Simulation summary

Calculations on mobile holes (h⁺) in cubic barium tin oxide with r2SCAN + spin-orbit coupling yield a (PF/τ)_max (300 K) of 32 ×10¹⁰ W/(m K² s), a (PF/τ)_max (600 K) of 60 ×10¹⁰ W/(m K² s) and a (PF/τ)_max (900 K) of 80 ×10¹⁰ W/(m K² s).
Calculations on Hf$_2$ZrP (No. 86) with r²SCAN yield a formation enthalpy of -0.90 eV/atom.
With r²SCAN, we obtain for CuRhS$_2$ (No. 11) a bulk modulus divided by modulus of rigidity of 3.73, a compressional wave velocity of 5.19 km s⁻¹, a transverse acoustic velocity of 2.31 km s⁻¹, a v$_m$ of 2.60 km s⁻¹, a characteristic Debye temperature Θ of 295 K and a minimum lattice thermal conductivity κ$_{min}$ of 0.79 W/(m K).
With HSE06 + spin-orbit coupling, we obtain for mobile holes (h⁺) in antiperovskite Ba$_3$SnO (No. 221) a (PF/τ)_max (300 K) of 5.7 ×10¹⁰ W/(m K² s), a (PF/τ)_max (600 K) of 16 ×10¹⁰ W/(m K² s) and a (PF/τ)_max (900 K) of 34 ×10¹⁰ W/(m K² s).
With vdW-DF3-opt1, we obtain for W$_6$PtRh (No. 123) (at 3 GPa) a theoretical E$_{gap}$ of 0.00 eV.
Calculations on hexagonal chromium antimonide (10$\bar{1}$0) on top of tetragonal AgLaOS (001) with r2SCAN+rVV10 with HSE06 band edges (remark: this method failed a lab check: a barrier's change between two metals on one substrate) yield a φ$_{Bn}$ of 1.97 eV and a φ$_{Bp}$ of 0.424 eV.
With r²SCAN, we obtain for Li$_4$AuTl$_3$ (No. 123) a formation enthalpy of -0.32 eV/atom.
With r²SCAN, we obtain for Sc$_4$Si (No. 63) (remark: the magnetic order is undecided) a net spin moment of 0.36 μ_B/atom.